Task: estimate the optB88-vdW result for Cr3Si-type V3Pt.
Answer: calculated bandgap 0.0 eV
Experimentally, V3Pt (Pm-3n) has a band gap of 0 eV (A15, a metal, no gap).